Formula & Symmetry & Method & Remark & Mixing enthalpy with respect to Pmmm MnPd$_4$Zn$_3$ and Pmmm MnPt$_4$Zn$_3$ [meV atom⁻¹] \\
\hline
MnPd$_3$PtZn$_3$ & Pmmm & DFT-LDA & doubtful: it includes the strain energy of another functional's geometry & -14.12 \\